Calculated properties

Crystal  Space group  Case  Functional  Remark  Energy difference ΔE with respect to the unstrained lattice [meV/atom]  Uniaxial stress (+ tensile, − compressive) [GPa]
strontium titanate  Imma  -1.5% axial strain in the [100] direction  rigid-ion Morse (force field)  doubtful  2.244  -3.997